When AgPS3 in P42/mnm is calculated with r2SCAN+rVV10, the hole mass (in the ab plane) is 1.8 m_e and the hole mass (along c) is 9.2 m_e.

When Ra3PuSe7 in Imm2 is calculated with r2SCAN+rVV10, the hole mass (along a) is 1.3 m_e, the hole mass (along b) is 1.4 m_e and the hole mass (along c) is 5.8 m_e.

We ran r2SCAN+rVV10 on C12H9F6N4P in P21 and found that its hole mass (along b) is 9.3 m_e and its hole mass (at 3° from a) is 50 m_e.

When CsAuP in Cmce is calculated with r2SCAN+rVV10, the hole mass (along a) is 0.49 m_e and the hole mass (along c) is 0.56 m_e.

We ran r²SCAN on Na2S2O5 in P21/c and found that its hole mass (along b) is 32 m_e and its hole mass (at 4° from [10−1]) is 37 m_e.

When C2H8AsNO3 in P21 is calculated with r2SCAN+rVV10, the hole mass (along a) is 1.5 m_e, the hole mass (along b) is 19 m_e and the hole mass (along c) is 21 m_e.

We ran r²SCAN on CaAl3AmO7 in P21 and found that its hole mass (along b) is 22 m_e and its hole mass (along a) is 48 m_e.

We ran r²SCAN on CdBeSe2 in Pna21 and found that its hole mass (along a) is 0.58 m_e, its hole mass (along b) is 0.98 m_e and its hole mass (along c) is 1.5 m_e.

When CuCdAlTe3 in Cm is calculated with r2SCAN+rVV10, the hole mass (along b) is 0.19 m_e, the hole mass (at 4° from c) is 0.83 m_e and the hole mass (at 4° from the normal to the bc plane) is 24 m_e.

When K2NaAs in P63/mmc is calculated with r2SCAN+rVV10, the hole mass (in the ab plane) is 2.0 m_e and the hole mass (along c) is 4.1 m_e.

When CsK2LiH4 in Cmcm is calculated with r²SCAN, the hole mass (along a) is 2.5 m_e, the hole mass (along c) is 4.3 m_e and the hole mass (along b) is 4.8 m_e.

We ran r2SCAN+rVV10 on Ba3LaYS6 in R-3c and found that its hole mass (in the ab plane) is 2.7 m_e and its hole mass (along c) is 3.6 m_e.